Computed values

- RuSrBa2S6 (I4/m, No. 87), pressure: 4.5 GPa: PBEsol (remark: doubtful: the average over energy may be far from the value at the Fermi level itself, and can even change the other way) density of electronic states g(E) within roughly 0.2 eV on either side of the Fermi level 0.515 states/eV per atom
- Zn3Pd2Mg3 (Cmcm, No. 63): r2SCAN ωp 6.27 eV, rms electron group velocity at EF 8.46 ×10⁵ m/s, figure of merit ρ0λ 11.5 ×10⁻¹⁶ Ω m², smallest intraband plasma frequency 5.56 eV, Drude plasma energy (maximum over directions) 7.29 eV, resistivity × MFP along the best axis 10.2 ×10⁻¹⁶ Ω m²
- HfGeMoO6 (P42nm, No. 102): r2SCAN+U average electron effective mass 6.80 mₑ
- Al3Zn (R-3m, No. 166): r2SCAN electron-phonon interaction constant λel-ph 0.44, relative contribution of the three lowest phonon branches to λ 28 %, SC transition temperature (Tc) 0.72 K, anisotropic Tc 0.75 K, superconducting transition temperature from the McMillan formula 0.88 K, Allen-Dynes superconducting critical temperature 0.89 K
- Ru3Cr (P-6m2, No. 187), (11-20) slab, 8.0 Å slab: r2SCAN+rVV10 density of electronic states g(E) within roughly 0.2 eV on either side of the Fermi level 1.045 states/eV per atom
- CrAg5Cl8 (Cmmm, No. 65): r2SCAN+U formation energy per atom -0.84 eV per atom
- NbTe3 (P21/m): r2SCAN+rVV10 G 19 GPa, Young's modulus 49 GPa
- HgZn2CdSeTe3 (Cm, No. 8): LDA lowest ω_opt(Γ) (< 0 if imaginary) 28.51 cm^-1
- Ta4AlB (P4/mcc): r2SCAN Vzz at the Ta nucleus -8.17 ×10²¹ V/m², EFG asymmetry (Ta) 0.48, Ta quadrupolar coupling constant CQ (absolute value) 626 MHz, highest ν_NQR(Ta) 131 MHz, Vzz at the Al nucleus 0.83 ×10²¹ V/m², EFG asymmetry (Al) 0.00
- Ga2CO (I-42d, No. 122): HSE06 computed energy gap 2.63 eV
- Nb3P2 (P4/m, No. 83), start: r²SCAN: G₀W₀@r2SCAN τe at 2 eV (G₀W₀) 7.0 fs, electron IMFP at 2 eV (G0W0) 1.9 nm, inelastic lifetime τ of 2 eV holes in the G0W0 approximation 8.3 fs, hot-hole inelastic mean free path λh at 2 eV from one-shot GW 1.62 nm, electron IMFP at 5 eV (G0W0) 0.4 nm
- InNaSTe (Cc, No. 9): r2SCAN (remark: without LO-TO splitting) top zone-centre optical mode 314 cm^-1
- AuP3 (Pmmn, No. 59): r2SCAN Au 5d PDOS per atom integrated over occupied states 9.5, normalized first moment of the occupied Au 5d projected density of states about EF -5.12 eV, P 3p PDOS per atom integrated over occupied states 3.5, normalized first moment of the occupied P 3p projected density of states about EF -5.11 eV
- PuCd2RbCl8 (P-1, No. 2): r2SCAN+rVV10 E(VB) − E(VB−1) in the spin channel of the valence-band maximum 0.17 eV, energy separation between the spin-up and spin-down valence-band maxima 2.05 eV
- HfSSe/PtTeSe bilayer: HSE06 with r2SCAN's spin-orbit shift computed energy gap of PtTeSe 1.131 eV, computed energy gap of HfSSe 1.411 eV
- Al2GaGe (R3m, No. 160): r2SCAN density of electronic states g(E) within roughly 0.2 eV on either side of the Fermi level 0.237 states/eV per atom, mean Fermi speed 11.14 10⁵ m/s, ħω_p (directional average) 6.722 eV, ħω_p,ab 6.911 eV, unscreened plasma frequency along c 6.327 eV, ρ × λ (directional average) 13.37 10⁻¹⁶ Ω m²